Within r2SCAN shifted to the HSE06 gap + spin-orbit coupling, Cs2Pb(NO3)2Cl2 in I41/amd is found to have a refractive index in the long-wavelength limit of 1.81, an electronic part of the relative permittivity (εel) of 3.26, a RI at 589 nm of 1.87, a static electronic birefringence of 0.043, a birefringence at 589 nm of 0.076 and an Abbe no. of 16.
intermetallic Ba6RhPtAu2 in R3 was studied in r²SCAN, where its mean Ba Bader volume equals 36.7 Å³, its mean Rh Bader volume equals 44.6 Å³, its mean Pt Bader volume equals 45.4 Å³ and its mean Au Bader volume equals 48.2 Å³.
MgCl2·4H2O in Pbcn was studied in r2SCAN+rVV10, where its m*h,a equals 2.4 m_e, its hole effective mass along c equals 14 m_e and its hole effective mass along [010] equals 40 m_e.
A C dopant on a N site (C(N)) in ordered Sc0.125Al0.875N in Cm (on the 4b lattice site at 0.03, 0.26, 0.18) was studied in r2SCAN with HSE06 band edges (remark: further charges may be stable), where its zero-phonon transition energy for electron capture by the q = 0 defect equals 2.72 eV, its reorganisation energy λ for electron capture by a centre of charge 0 equals 0.72 eV, its mean energy of the phonons coupled to electron capture by a center of charge 0 equals 69 meV, its lower bound on the Huang–Rhys factor S for electron capture in charge state 0 equals 10.4, its classical barrier height Eb for radiationless electron capture at defect charge 0 equals 1.41 eV and its PL peak position for radiative electron capture by the 0 charge state equals 2.01 eV.
Within r²SCAN, intermetallic CaPd2 in P63/mmc is found to have a Ca 3d partial density of states at the Fermi level per eV per Ca atom of 0.12 and a Pd 4d partial density of states at the Fermi level per eV per Pd atom of 0.25.
Within SG4, the cadmium antimonide CdSb2 in I4122 (+1.5% biaxial (110) strain at constant perpendicular cell length) is found to have a calculated band-gap energy of 0.00 eV.
Within r²SCAN, intermetallic Sc2Mg3Ga3 in Pm is found to have a CIE L* of 80, a CIELAB a* of 0.00, a colour coordinate b* of 0.00 and a CIE 1976 a,b chroma of 0.00.
Within TM, FePd6Ir in P4/mmm (remark: doubtful) is found to have a magnetic moment of 0.42 μB/atom.
Within r²SCAN, β-PtI2 in P21/c (remark: doubtful: differences from other cells or methods may come from unequal k-meshes, smearings or other settings) is found to have a static εr of 7.9.
A C dopant on a N site (C(N)) in strontium molybdenum nitride Sr5Mo2N7 in P-1 (2i site at (0.03, 0.55, 0.82), under the growth conditions most favorable for the defect) was studied in r2SCAN with HSE06 band edges, where its E_form at the VBM (q = 0) equals 0.94 eV and its E_form at the VBM (q = -1) equals 1.99 eV.
Within r2SCAN+rVV10, the francium titanium telluride FrTiTe2 in C2/c is found to have a saturation magnetic polarisation Js of 0.069 T.
AgInS2 in P3m1 was studied in r2SCAN+rVV10, where its solar absorptance αs (opaque) equals 79 %, its visible transmittance T_vis at a film thickness of 10 nm equals 77 %, its spectral extent of optical hyperbolicity equals 0.00 eV and its average interband contribution to Im(ε) in the 800–2500 nm range equals 2.3.
Within r²SCAN, the gadolinium nickel boride GdNi4B in P6/mmm is found to have a small-sphere absorption in water over the 400–700 nm range of 16 μm²/μm³ and a small-sphere absorption in water over the 700–1350 nm range of 4.4 μm²/μm³.
Within LAK, malayaite (CaSnSiO5) is found to have a heat of formation of -2.74 eV atom⁻¹.
Within r2SCAN+U shifted to the HSE06 gap, Co3Cr3Te2O16 in Cm is found to have a refractive index at 589 nm in a direction 4° from the b axis of 1.75, a refractive index at 589 nm for light polarized nearly perpendicular to the ab plane of 2.16 and a refractive index n at 4° from [100] (λ = 589 nm) of 3.33.
Within r²SCAN, intermetallic Sr2PdPtCd6 in Amm2 is found to have a calculated band-gap energy of 0.00 eV.
Cs3FeBr5 in I4/mcm was studied in HSE, where its electronic part of the relative permittivity (εel) equals 2.88, its RI equals 1.70, its birefringence equals 0.019, its R (below Eg) equals 0.067 and its αe equals 31.5 Å³ per formula unit.
Ga12Al4AsN13P2 in P3m1 (mid pair) was studied in PET-MAD-S 1.6 (machine-learned potential), where its pair interaction energy E_int (negative values indicate attraction) equals -1.986 eV.
Within r²SCAN, intermetallic CaTa2Ru3 in P4/mmm is found to have a bulk modulus B0 of 152 GPa.
the barium niobium oxide Ba4Nb3O12 in P63mc was studied in r²SCAN, where its dν/dP of the highest-wavenumber mode equals 3.0 cm-1/GPa, its Grüneisen parameter γi of the highest-wavenumber mode equals 0.35, its minimum mode Grüneisen parameter for frequencies at or above 50 cm-1 equals -1.11 and its elastic bulk modulus equals 98 GPa.
Within r²SCAN, AlNbO4 (aluminum niobate) in P2/c ((100) biaxial strain, ε = +2%) is found to have a maximum distance from O to its first-shell neighbors of 2.154 Å and a strain perpendicular to the (100) plane of -1.844 %.
Within r2SCAN+rVV10, the bismuth tin telluride Bi4SnTe7 in P-3m1 is found to have a volumetric mass density of 7.42 g/cm^3, an E_compound − E_competing phases of 1 meV/atom and a cohesive energy per atom of 2.87 eV atom⁻¹.
Within GGA-PBEsol, intermetallic Sr2AgAl in P4/mmm is found to have a heat of formation of -0.15 eV atom⁻¹.
Within r²SCAN, SrPt4Tl in F-43m is found to have a free-carrier plasma energy without interband screening of 3.82 eV, a lowest-energy plasmon of 10.03 eV, a solar absorptance αs (opaque) of 43 %, a visible transmittance T_vis at a film thickness of 10 nm of 16 % and an average interband contribution to Im(ε) in the 800–2500 nm range of 33.